{"formula": "NiBNBi", "sg": "P4/nmm", "case": "sheet, 1 layer", "xc": "PBE+D3(BJ)", "cleavage energy Ecl [J/m^2]": 0.88}
{"formula": "SnPtS4", "sg": "C2/m", "case": "nanosheet, 2 layers", "xc": "PBE+D3(BJ)", "cleavage energy Ecl [J/m^2]": 0.40}
{"formula": "SiSSe", "sg": "P3m1", "case": "sheet, 1 layer", "xc": "PBE+D3(BJ)", "cleavage energy Ecl [J/m^2]": 0.37}
{"formula": "SnPtS2Se2", "sg": "Pm", "case": "nanosheet, 2 layers", "xc": "PBE+D3(BJ)", "cleavage energy Ecl [J/m^2]": 0.48}
{"formula": "Sn3S5Se", "sg": "Cm", "case": "nanosheet, 1 layer", "xc": "PET-OMat-S+D3(BJ) (machine-learned potential)", "cleavage energy Ecl [J/m^2]": 0.31}
{"formula": "InGaSeTe", "sg": "P3m1", "case": "nanosheet, 1 layer", "xc": "PBE+D3(BJ)", "cleavage energy Ecl [J/m^2]": 0.31}
{"formula": "Sb2Se2Te", "sg": "R3m", "case": "sheet, 3 layers", "xc": "SevenNet-l3i5+D3(BJ) (machine-learned potential)", "cleavage energy Ecl [J/m^2]": 0.46}
{"formula": "Bi2Te3", "sg": "R-3m", "case": "sheet, 2 layers", "xc": "DFT-LDA", "cleavage energy Ecl [J/m^2]": 0.39}
{"formula": "BN (boron nitride)", "sg": "P-6m2", "case": "nanosheet, 1 layer", "xc": "optB88-vdW", "cleavage energy Ecl [J/m^2]": 0.54}
{"formula": "SnO (tin monoxide)", "sg": "Pmn2_1", "case": "nanosheet, 2 layers", "xc": "PBE+D3(BJ)", "cleavage energy Ecl [J/m^2]": 0.41}
{"formula": "2H-tungsten ditelluride", "case": "nanosheet, 1 layer", "xc": "rVV10", "cleavage energy Ecl [J/m^2]": 0.46}
{"formula": "tetradymite-type Sb2SeTe2", "case": "nanosheet, 1 layer", "xc": "PBE+D3(BJ)", "cleavage energy Ecl [J/m^2]": 0.45}
{"formula": "InSbSeTe2", "sg": "R3m", "case": "nanosheet, 3 layers", "xc": "PBE+D3(BJ)", "cleavage energy Ecl [J/m^2]": 0.50}
{"formula": "TaS2 (tantalum disulfide)", "sg": "R-3m", "case": "nanosheet, 2 layers", "xc": "rev-vdW-DF2", "cleavage energy Ecl [J/m^2]": 0.43}
{"formula": "PtTe", "sg": "R-3m", "case": "sheet, 1 layer", "xc": "r²SCAN+D3(BJ)", "cleavage energy Ecl [J/m^2]": 0.77}
{"formula": "HfSSe", "sg": "P2/m", "case": "sheet, 3 layers", "xc": "PET-OMAD-S+D3(BJ) (machine-learned potential)", "cleavage energy Ecl [J/m^2]": 0.73}